compound	space group	theory	lowest q = 0 optical phonon frequency ν_opt (minus sign if imaginary) [cm⁻¹]
ZrTiSnTe6	#156	rVV10	15.70